{"formula": "Hf3TiSn8", "sg": "P422", "xc": "r²SCAN", "remark": "doubtful: the cell and its end members may not have kept one structure", "energy of mixing from HfSn2 and TiSn2 in the I4/mcm structure [meV/atom]": 2.956}